Computed values

[r²SCAN] RaRu2O6 in #162: net magnetic moment = 6.00 μB/formula unit
[GGA-PBE] La2Sn5 in #65: magnetic moment = 0.00 μB per formula unit
[GGA-PBEsol] K4Na5Lu9O18 in C2/m: magnetic moment per formula unit = 0.00 μB
[GGA-PBEsol] Cs2NaVI6 in #164 (remark: another spin order may be lower): total spin moment per formula unit = 2.0 μB
[r2SCAN+U] K4V7SbO20 in #7 (remark: the magnetic order is undecided): total spin moment per formula unit = 2.00 μB
[MS-B86bl] iron diantimonide in #140: total magnetic moment = 2.44 μB/formula unit
[GGA-PBE] Zr4TiBi3 in #63: net moment = 0.00 μB/formula unit
[r2SCAN+rVV10] SiP2N4S in #4: magnetic moment per formula unit = 0.00 μB
[r²SCAN] SrLaZn2Sn2 in #164: magnetic moment = 0.00 μB per formula unit
[r²SCAN] Ta4GaSi in #124: magnetic moment = 0.00 μB per formula unit
[r²SCAN] Pd5Ag2ZnSn2 in #87: net magnetic moment = 0.00 μB per formula unit
[r²SCAN] Y2PtSi6 in #64: total magnetic moment = 0.00 μB per formula unit
[r²SCAN] Cs2FeCrS4 in Imm2: net magnetisation per formula unit = 8.0 Bohr magnetons
[DFT-LDA] MgCoMn3O8 in #186 (remark: not the ground state): total magnetic moment = 11.93 μB/formula unit
[r²SCAN] NiAl2 in #225: magnetic moment per formula unit = 0.00 μB
[r2SCAN+rVV10] Cs3Bi2Sb5 in #76: magnetic moment = 0.00 μB per formula unit
[r²SCAN] LiGe3P3 in #55: magnetic moment = 0.00 μB per formula unit
[r²SCAN] GeSe2S in #19: total magnetic moment per formula unit = 0.00 μB
[r²SCAN] Na2AgHgF6 in #14: total magnetic moment = 0.00 μB/formula unit
[HSEsol] K2S2 in P-62m: total spin moment = 0.00 μB per formula unit
[GGA-PBEsol] KHf2N3 in #139: net magnetisation per formula unit = 0.00 Bohr magnetons
[DFT-LDA] VSnO2 in R-3m (remark: other calculations of this phase find no net moment): net magnetisation per formula unit = 1.83 Bohr magnetons
[r²SCAN] Tl2PdF4 in #139: total spin moment per formula unit = 0.00 μB
[r²SCAN] Li2Ca3N6 in #51: magnetic moment per formula unit = 0.20 μB
[GGA-PBEsol] Fe3AlN4 in #160 (remark: doubtful): magnetic moment = 0.28 μB/formula unit
[r2SCAN+rVV10] Li8BiSb2 in #71: net magnetic moment = 0.00 μB per formula unit
[r²SCAN] PdPb in #194: net magnetisation per formula unit = 0.00 Bohr magnetons
[r²SCAN] LiRh6SiP3 in P-6m2: total spin moment = 0.00 μB per formula unit
[GGA-PBEsol] Fe2CoPd3Ni2 in #160 (remark: another spin order may be lower): magnetic moment = 9.55 μB/formula unit
[BLYP] Co3Cu3Sn2 in #47 (remark: another spin order may be lower): total magnetic moment = 0.92 μB per formula unit
[r2SCAN+rVV10] Zn(OH)F in P63mc: net moment = 0.00 μB/formula unit
[r2SCAN+U] BiMn7O12 in #8: magnetic moment = 28.0 μB/formula unit